r2SCAN+rVV10 predicts that PtSnS4 [P2/m, #10] (T/K = 300) has a lattice thermal conductivity of 27 W m-1 K-1, a monoisotopic lattice thermal conductivity of 28 W m-1 K-1, a lattice contribution to the thermal conductivity with 100 nm grains of 12 W m-1 K-1, a phonon thermal diffusivity of 15 mm²/s, a constant-volume volumetric heat capacity ρc_v of 1.76 MJ/(m³ K) and a specific-heat-weighted anharmonic phonon linewidth in percent of frequency of 0.69.
r²SCAN gives Gd2GeB2O8 [Pbcn, #60] (T/K = 600) a lattice thermal conductivity of 3.2 W m-1 K-1, a monoisotopic lattice thermal conductivity of 3.3 W m-1 K-1, a lattice contribution to the thermal conductivity with 100 nm grains of 2.6 W m-1 K-1, a phonon thermal diffusivity of 0.97 mm²/s, a constant-volume volumetric heat capacity ρc_v of 3.35 MJ/(m³ K) and a specific-heat-weighted anharmonic phonon linewidth in percent of frequency of 2.4.
r²SCAN gives Hf2S [P63/mmc] (at 600 K) (remark: metallic, and in good metals electrons carry most of the heat; by r2SCAN, their part is 17 W/(m K) at 300 K; the lattice part leaves out scattering by electrons, so may be too high) a lattice thermal conductivity of 18 W m-1 K-1, a monoisotopic lattice thermal conductivity of 19 W m-1 K-1, a lattice contribution to the thermal conductivity with 100 nm grains of 12 W m-1 K-1, a phonon thermal diffusivity of 8.6 mm²/s, a constant-volume volumetric heat capacity ρc_v of 2.10 MJ/(m³ K) and a specific-heat-weighted anharmonic phonon linewidth in percent of frequency of 0.54.
r2SCAN+rVV10 predicts that Ba2LaInS5 [Cmc2_1, #36] (T/K = 300) has a lattice thermal conductivity of 1.4 W m-1 K-1, a monoisotopic lattice thermal conductivity of 1.4 W m-1 K-1, a lattice contribution to the thermal conductivity with 100 nm grains of 1.1 W m-1 K-1, a phonon thermal diffusivity of 0.96 mm²/s, a constant-volume volumetric heat capacity ρc_v of 1.41 MJ/(m³ K) and a specific-heat-weighted anharmonic phonon linewidth in percent of frequency of 2.9.